Simulation summary

optB86b-vdW gives La3TeI7 (P3m1) a density of 4.78 g/cm³ and an energy above competing phases of 105 meV/atom.
DFT (r2SCAN) predicts that IrPtGe2 (P21/m) has a density of 13.86 g/cm³, an energy above competing phases of -22 meV/atom, a cohesive energy of 5.60 eV/atom and a states at Fermi level of 0.14 per eV per atom.
r²SCAN+D3(BJ) predicts that Sr2SCl2 (R-3m) has a density of 3.119 g/cm³, a mean distance to the nearest neighbour of 2.910 Å, a lattice constant a of 4.327 Å, a lattice constant c of 27.41 Å and a mean distance from the Sr site to its 6 nearest neighbours of 2.957 Å.
DFT (r2SCAN) predicts that SrPd2In2 (P4/nmm) has a density of 7.49 g/cm³.
DFT (r2SCAN) gives BiGeBO5 (P3_1) a density of 6.58 g/cm³ and a cohesive energy of 5.21 eV/atom.
DFT (r2SCAN) predicts that Fe6Si5 (C2/m) has a density of 6.16 g/cm³.
DFT (r2SCAN) gives BaZn2InSn (P4/nmm) a density of 6.56 g/cm³.
DFT (r2SCAN) predicts that Ga2AlN2Sb (Cm) has a density of 5.783 g/cm³, a mean distance to the nearest neighbour of 2.078 Å and a mean distance from Sb to its 4 nearest neighbours of 2.683 Å.
a learned potential predicts that AlSiON glass (19.3 at.% Al, 19.3 at.% Si, 49.1 at.% O and 12.3 at.% N) has a density of 2.701 g/cm³, a number density of 80.506 atoms/nm³ and a mean coordination of the cations of 4.146.
hybrid DFT (HSE06) gives Cs2K2CdAsP (R-3m) (ordered R-3m structure with 0% unlike-atom pairs) a density of 3.115 g/cm³, a mean distance to the nearest neighbour of 3.097 Å, a lattice constant a of 5.915 Å and a lattice constant c of 59.36 Å.
r²SCAN+U predicts that Mg7MnO8 (Fm-3m) has a density of 3.84 g/cm³ and an energy above competing phases of 15 meV/atom.
a learned potential predicts that SiTaAlON glass (24.1 at.% Si, 7.3 at.% Ta, 3.5 at.% Al, 52.1 at.% O and 13 at.% N) has a density of 3.580 g/cm³, a number density of 69.327 atoms/nm³ and a mean coordination of the cations of 4.200.
DFT (r2SCAN) predicts that AuCu4Sn (F-43m) has a density of 11.17 g/cm³, a mean distance to the nearest neighbour of 2.604 Å, a lattice constant a of 6.972 Å and a mean distance from the Au site to its 16 nearest neighbours of 2.922 Å.
r²SCAN+rVV10 predicts that CuRu2OI6 (P-1) has a density of 5.94 g/cm³, an energy above competing phases of 70 meV/atom, a cohesive energy of 3.16 eV/atom and a states at Fermi level of 0.37 per eV per atom.
DFT (r2SCAN) gives Y4AgAuMg2 (P4/nmm) (2 + 2 superlattice) a density of 5.856 g/cm³, a mean distance to the nearest neighbour of 3.187 Å, a lattice constant a of 5.232 Å, a lattice constant c of 14.69 Å, a mean distance from Au to its 8 nearest neighbours of 3.183 Å and a mean distance from Ag to its 8 nearest neighbours of 3.210 Å.
r²SCAN+rVV10 gives silicon potassium oxide glass (Si0.79K0.21O1.685) (remark: a learned potential made the glass) a density of 2.30 g/cm³.
DFT (r2SCAN) gives Sn5S3Te2 (C2/m) a density of 5.654 g/cm³, a mean distance to the nearest neighbour of 2.832 Å, a lattice constant a of 13.91 Å, a lattice constant b of 4.249 Å, a lattice constant c of 10.76 Å and a β of the conventional cell of 119.3 °.
DFT (r2SCAN) predicts that schreibersite (Fe2NiP) has a density of 7.52 g/cm³, an energy above competing phases of 19 meV/atom, a cohesive energy of 4.66 eV/atom and a states at Fermi level of 0.57 per eV per atom.
r²SCAN+rVV10 gives boron yttrium magnesium oxide glass (Y/(B+Y+Mg) = 0.28, Mg/(B+Y+Mg) = 0.22) (remark: a learned potential made the glass) a density of 3.541 g/cm³, a Young's modulus of 88.074 GPa, a mean coordination of the cations of 4.695, a mean bond length of 1.953 Å and a formation energy of -3.069 eV/atom.
DFT (r2SCAN) gives CsMg2Be2As3 (Pmmm) a density of 3.784 g/cm³, a mean distance to the nearest neighbour of 2.597 Å, a lattice constant a of 3.981 Å, a lattice constant b of 4.355 Å, a lattice constant c of 10.74 Å and a mean distance from the Be site to its 8 nearest neighbours of 2.750 Å.
r²SCAN+rVV10 gives hafnium zirconium aluminum oxide glass (Zr/(Hf+Zr+Al) = 0.28, Al/(Hf+Zr+Al) = 0.12) (remark: a learned potential made the glass) a density of 7.85 g/cm³.
DFT (r2SCAN) gives RaHg (Cmcm) a density of 8.57 g/cm³, an energy above competing phases of 23 meV/atom, a cohesive energy of 1.45 eV/atom and a states at Fermi level of 0.72 per eV per atom.
a learned potential gives silicon tantalum yttrium oxide glass (Ta/(Si+Ta+Y) = 0.32, Y/(Si+Ta+Y) = 0.24) a density of 4.744 g/cm³, a number density of 69.878 atoms/nm³ and a mean coordination of the cations of 5.119.
DFT (PBEsol) predicts that Fe7Co5PtNi (P4mm) has a density of 9.844 g/cm³, a mean distance to the nearest neighbour of 2.433 Å, a lattice constant a of 2.734 Å, a lattice constant c of 21.19 Å and a mean distance from the Pt site to its 12 nearest neighbours of 2.682 Å.